DFT results

Formula  Space group  Theory  Result
Ag₃NpBr₈  R-3m, rhombohedral  r2SCAN+rVV10  ΔE_hull 5 meV per atom; cohesion energy 3.09 eV/atom; total density of states (TDOS) at EF 0.60 per eV per atom; band-structure Sommerfeld coefficient γ_band 17.0 mJ/(mol K²); theoretical density 5.73 g/cm^3; formation energy E_f calculated with spin–orbit coupling (SOC) -0.892 eV/atom
Y₂Mn₂Zn₁₅  R-3m, rhombohedral  r²SCAN  ΔE_hull 12 meV per atom; cohesion energy 2.20 eV/atom; total density of states (TDOS) at EF 0.34 per eV per atom; band-structure Sommerfeld coefficient γ_band 15.2 mJ/(mol K²); theoretical density 7.11 g/cm^3
LaCo₂SiN  Cmcm, orthorhombic  PBEsol+DMFT  electronic specific heat coefficient Cel/T 23.725 mJ/(mol K²)
V2Cr2Al5  Immm  PBEsol+DMFT  electronic specific heat coefficient Cel/T 52.398 mJ/(mol K²)